First-principles data

Au2SiSe3 (Cc) by OFR2 → unit cell volume 564.9 Å³, number of formula units Z 4, volume per atom 23.54 Å³
Cu2OSe (C2) by MACE-MPA-0 (machine-learned potential) (remark: doubtful) → unit cell volume 122.9 Å³, number of atoms in the cell 8, volume per atom 15.36 Å³
A15 Nb3Sb by PET-OMat-S (machine-learned potential) → unit cell volume 150.5 Å³, number of formula units Z 2, volume per atom 18.81 Å³
Ti4CrMnInAl (R3m) by DFT-r2SCAN → unit cell volume (hexagonal axes) 400.3 Å³, number of atoms in the cell 24
Al3 Cu3 In1 O12 Sc2 (Cm) by DFT-PBEsol → unit cell volume 455.4 Å³, number of atoms in the cell 42
Cd3S2Se (Cmc21) by Stillinger-Weber (force field) → unit cell volume (24 atoms) 618.0 Å³, volume per atom 25.75 Å³
W2MoN3 (P-6m2) by DFT (LDA) → unit cell volume (6 atoms) 58.81 Å³, volume per atom 9.802 Å³
chalcopyrite MgSiSb2 by DFT-r2SCAN → unit cell volume (16 atoms) 483.2 Å³
Cd2Ni3O8 (C2/m) by r2SCAN+U+rVV10 → unit cell volume (26 atoms) 276.4 Å³
Ag1 Cs5 I4 (I4/mmm) by DFT-r2SCAN → unit cell volume 1170 Å³, number of formula units Z 2
Ba1 Bi1 Cs1 (P4/nmm) by DFT-r2SCAN → unit cell volume 334.3 Å³, number of formula units Z 2
Co6 Pd1 Rh1 (P-6m2) by DFT-r2SCAN → unit cell volume 94.16 Å³, number of atoms in the cell 8, volume per atom 11.77 Å³
orthorhombic Sr2Si (Pnma) by DFT-r2SCAN → unit cell volume 400.2 Å³, number of atoms in the cell 12, volume per atom 33.35 Å³
Au1 Cu2 Sn3 (P-3m1) by LAK → unit cell volume (Z = 2) 257.6 Å³
perovskite samarium scandium oxide by DFT-r2SCAN → unit cell volume (20 atoms) 253.6 Å³
Bi3 La3 Se1 Te2 Y3 (Cm) by DFT-HSE06 → unit cell volume (24 atoms) 757.9 Å³, volume per atom 31.58 Å³
Ba1 Cd2 P2 (P-3m1) by DFT-PBEsol → unit cell volume 123.8 Å³, number of atoms in the cell 5
ε-iron monosilicide (P213) by PET-MAD-S 1.6 (machine-learned potential) → unit cell volume (Z = 4) 85.68 Å³, volume per atom 10.71 Å³
Al2 As3 In4 N3 (P3m1) by SevenNet-l3i5 (machine-learned potential) → unit cell volume (12 atoms) 241.0 Å³
CoSn2 (Fm-3m) by DFT-r2SCAN → unit cell volume 231.3 Å³, number of formula units Z 4
Br6 K1 Li2 Np1 (R3) by r2SCAN+rVV10 → unit cell volume (hexagonal axes, 30 atoms) 878.4 Å³
V3Cr3W2 (R-3m) by DFT-r2SCAN → unit cell volume (hexagonal axes, Z = 3) 317.7 Å³
Al1 F6 Li1 Rb2 (Fm-3m) by DFT-r2SCAN → unit cell volume (Z = 4) 526.8 Å³
Hf1 Rh2 Sb2 Zr1 (R3m) by DFT-r2SCAN → unit cell volume (hexagonal axes) 371.2 Å³, number of atoms in the cell 18
C9H6BrNO (C2/c) by r2SCAN+rVV10 → unit cell volume 1513 Å³, number of atoms in the cell 144
Mg2 S3 Zn1 (Cmc21) by DFT-r2SCAN → unit cell volume 519.4 Å³, number of atoms in the cell 24
Au1 I2 Tl1 (C2/m) by DFT-PBEsol → unit cell volume (8 atoms) 312.0 Å³
Mo1 Re1 S2 Se2 (P-6m2) by PBE+D3(BJ) → unit cell volume (Z = 1) 108.0 Å³, volume per atom 17.99 Å³
bismuth orthoniobate (Cmc21) by DFT-HSE06 → unit cell volume 335.2 Å³, number of formula units Z 4
VNbCN (P3m1) by DFT-PBE → unit cell volume (4 atoms) 39.66 Å³
La3 Pt6 Zn2 (Im-3m) by DFT-r2SCAN → unit cell volume (Z = 4) 909.9 Å³
ThSn2F8 (C2/m) by r2SCAN+rVV10 → unit cell volume (22 atoms) 322.3 Å³